Calculated properties

Within HSE06 + SOC, hole carriers in BiInTe2 (bismuth indium telluride) (space group R3m, No. 160) is found to have a Seebeck coefficient at 600 K and a carrier concentration of 1e+18 cm⁻³ of 18 uV/K, a Seebeck coefficient at 600 K and a carrier concentration of 1e+19 cm⁻³ of 34 uV/K, a Seebeck coefficient at 600 K and a carrier concentration of 1e+20 cm⁻³ of 110 uV/K and a Seebeck coefficient at 600 K and a carrier concentration of 1e+21 cm⁻³ of 61 uV/K. Within r²SCAN + SOC, hole carriers in rock-salt CaSe is found to have a Seebeck coefficient at 600 K and a carrier concentration of 1e+18 cm⁻³ of 578 uV/K, a Seebeck coefficient at 600 K and a carrier concentration of 1e+19 cm⁻³ of 381 uV/K, a Seebeck coefficient at 600 K and a carrier concentration of 1e+20 cm⁻³ of 194 uV/K and a Seebeck coefficient at 600 K and a carrier concentration of 1e+21 cm⁻³ of 69 uV/K. Within r²SCAN + SOC, hole carriers in Mg2HgZnS4 (magnesium mercury zinc sulfide) (space group I-42m, No. 121) is found to have a Seebeck coefficient at 600 K and a carrier concentration of 1e+18 cm⁻³ of 731 uV/K, a Seebeck coefficient at 600 K and a carrier concentration of 1e+19 cm⁻³ of 533 uV/K, a Seebeck coefficient at 600 K and a carrier concentration of 1e+20 cm⁻³ of 337 uV/K and a Seebeck coefficient at 600 K and a carrier concentration of 1e+21 cm⁻³ of 159 uV/K. Hole carriers in ordered Bi2Te1.5S1.5 (space group R3m, No. 160) was studied in r²SCAN + SOC (remark: The undoped crystal's own electrons and holes change the coefficient by 10 μV/K or more up to 10¹⁹ per cm³ at 300 K, up to 10²⁰ at 600 K and up to 10²⁰ at 900 K, and the second set's often at heavier doping and lower temperature too. Those values, of which some even have their sign reversed, hang on the gap, and on giving electrons and holes the same relaxation time. r2SCAN usually makes a gap too narrow. HSE06 gives these bands a gap of 0.03 eV), where its Seebeck coefficient at 600 K and a carrier concentration of 1e+20 cm⁻³ equals 114 uV/K and its Seebeck coefficient at 600 K and a carrier concentration of 1e+21 cm⁻³ equals 89 uV/K. Hole carriers in Ti3Pt4Sb4 (titanium platinum antimonide) (space group I-42m, No. 121) was studied in r²SCAN + SOC (remark: The undoped crystal's own electrons and holes change the coefficient by 10 μV/K or more up to 10¹⁹ per cm³ at 900 K, and the second set's often at heavier doping and lower temperature too. Those values hang on the gap, and on giving electrons and holes the same relaxation time. HSE06 gives these bands a gap of 1.37 eV), where its Seebeck coefficient at 600 K and a carrier concentration of 1e+18 cm⁻³ equals 728 uV/K, its Seebeck coefficient at 600 K and a carrier concentration of 1e+19 cm⁻³ equals 534 uV/K, its Seebeck coefficient at 600 K and a carrier concentration of 1e+20 cm⁻³ equals 338 uV/K and its Seebeck coefficient at 600 K and a carrier concentration of 1e+21 cm⁻³ equals 154 uV/K. Within HSE06 + SOC, holes in CdZrF6 (space group Fm-3m) is found to have a Seebeck coefficient at 600 K and a carrier concentration of 1e+18 cm⁻³ of 805 uV/K, a Seebeck coefficient at 600 K and a carrier concentration of 1e+19 cm⁻³ of 606 uV/K, a Seebeck coefficient at 600 K and a carrier concentration of 1e+20 cm⁻³ of 408 uV/K and a Seebeck coefficient at 600 K and a carrier concentration of 1e+21 cm⁻³ of 209 uV/K. Within r²SCAN + SOC, hole carriers in palmierite-type Ba3Nb2O8 is found to have a Seebeck coefficient at 600 K and a carrier concentration of 1e+18 cm⁻³ of 826 uV/K, a Seebeck coefficient at 600 K and a carrier concentration of 1e+19 cm⁻³ of 628 uV/K, a Seebeck coefficient at 600 K and a carrier concentration of 1e+20 cm⁻³ of 430 uV/K and a Seebeck coefficient at 600 K and a carrier concentration of 1e+21 cm⁻³ of 232 uV/K. Hole carriers in LiPrGe (lithium praseodymium germanide) (space group P-62m, No. 189) was studied in r²SCAN + SOC (remark: The undoped crystal's own electrons and holes change the coefficient by 10 μV/K or more up to 10²⁰ per cm³ at 300 K, up to 10²⁰ at 600 K and up to 10²¹ at 900 K, and the second set's often at heavier doping and lower temperature too. Those values, of which some even have their sign reversed, hang on the overlap, and on giving electrons and holes the same relaxation time. r2SCAN can close a real gap. In the DFT code and without spin-orbit coupling, HSE06 gives these bands no gap), where its Seebeck coefficient at 600 K and a carrier concentration of 1e+18 cm⁻³ equals -38 uV/K, its Seebeck coefficient at 600 K and a carrier concentration of 1e+19 cm⁻³ equals -28 uV/K, its Seebeck coefficient at 600 K and a carrier concentration of 1e+20 cm⁻³ equals 69 uV/K and its Seebeck coefficient at 600 K and a carrier concentration of 1e+21 cm⁻³ equals 101 uV/K. Electrons in In2SbP (space group I-42d) was studied in HSE06 + SOC, where its Seebeck coefficient at 600 K and a carrier concentration of 1e+18 cm⁻³ equals -220 uV/K and its Seebeck coefficient at 600 K and a carrier concentration of 1e+19 cm⁻³ equals -83 uV/K. Within r²SCAN + SOC, hole carriers in BaGe7P12 (space group R-3, No. 148) (remark: The undoped crystal's own electrons and holes change the coefficient by 10 μV/K or more up to 10¹⁸ per cm³ at 900 K, and the second set's often at heavier doping and lower temperature too. Those values hang on the gap, and on giving electrons and holes the same relaxation time. r2SCAN usually makes a gap too narrow. HSE06 gives these bands a gap of 1.62 eV) is found to have a Seebeck coefficient at 600 K and a carrier concentration of 1e+18 cm⁻³ of 632 uV/K, a Seebeck coefficient at 600 K and a carrier concentration of 1e+19 cm⁻³ of 434 uV/K, a Seebeck coefficient at 600 K and a carrier concentration of 1e+20 cm⁻³ of 247 uV/K and a Seebeck coefficient at 600 K and a carrier concentration of 1e+21 cm⁻³ of 102 uV/K. Within HSE06 + SOC, electrons in LiH2AsO4 (space group Pna21) is found to have a Seebeck coefficient at 600 K and a carrier concentration of 1e+18 cm⁻³ of -511 uV/K, a Seebeck coefficient at 600 K and a carrier concentration of 1e+19 cm⁻³ of -315 uV/K and a Seebeck coefficient at 600 K and a carrier concentration of 1e+20 cm⁻³ of -137 uV/K. N-type carriers in BeP2 (beryllium phosphide) (space group P21/c, No. 14) was studied in HSE06 + SOC, where its Seebeck coefficient at 600 K and a carrier concentration of 1e+18 cm⁻³ equals -599 uV/K, its Seebeck coefficient at 600 K and a carrier concentration of 1e+19 cm⁻³ equals -402 uV/K, its Seebeck coefficient at 600 K and a carrier concentration of 1e+20 cm⁻³ equals -212 uV/K and its Seebeck coefficient at 600 K and a carrier concentration of 1e+21 cm⁻³ equals -73 uV/K. Within r²SCAN + SOC, n-type carriers in CuSnSeF (space group P4/nmm, No. 129) (remark: The undoped crystal's own electrons and holes change the coefficient by 10 μV/K or more up to 10¹⁸ per cm³ at 600 K and up to 10¹⁹ at 900 K, and the second set's often at heavier doping and lower temperature too. Those values hang on the gap, and on giving electrons and holes the same relaxation time. r2SCAN usually makes a gap too narrow. HSE06 gives these bands a gap of 1.23 eV) is found to have a Seebeck coefficient at 600 K and a carrier concentration of 1e+18 cm⁻³ of -590 uV/K, a Seebeck coefficient at 600 K and a carrier concentration of 1e+19 cm⁻³ of -404 uV/K, a Seebeck coefficient at 600 K and a carrier concentration of 1e+20 cm⁻³ of -222 uV/K and a Seebeck coefficient at 600 K and a carrier concentration of 1e+21 cm⁻³ of -89 uV/K. Within r²SCAN + SOC, n-type carriers in Sr2Bi2O2S3 (space group C2/m, No. 12) is found to have a Seebeck coefficient at 600 K and a carrier concentration of 1e+18 cm⁻³ of -640 uV/K, a Seebeck coefficient at 600 K and a carrier concentration of 1e+19 cm⁻³ of -442 uV/K, a Seebeck coefficient at 600 K and a carrier concentration of 1e+20 cm⁻³ of -249 uV/K and a Seebeck coefficient at 600 K and a carrier concentration of 1e+21 cm⁻³ of -70 uV/K. N-type carriers in Ba2MgAs2 (barium magnesium arsenide) (space group Cmc21, No. 36) was studied in HSE06 + SOC, where its Seebeck coefficient at 600 K and a carrier concentration of 1e+18 cm⁻³ equals -509 uV/K, its Seebeck coefficient at 600 K and a carrier concentration of 1e+19 cm⁻³ equals -314 uV/K, its Seebeck coefficient at 600 K and a carrier concentration of 1e+20 cm⁻³ equals -142 uV/K and its Seebeck coefficient at 600 K and a carrier concentration of 1e+21 cm⁻³ equals -59 uV/K. Within r²SCAN + SOC, hole carriers in cubic perovskite PbTiO3 is found to have a Seebeck coefficient at 600 K and a carrier concentration of 1e+18 cm⁻³ of 596 uV/K, a Seebeck coefficient at 600 K and a carrier concentration of 1e+19 cm⁻³ of 399 uV/K, a Seebeck coefficient at 600 K and a carrier concentration of 1e+20 cm⁻³ of 210 uV/K and a Seebeck coefficient at 600 K and a carrier concentration of 1e+21 cm⁻³ of 78 uV/K.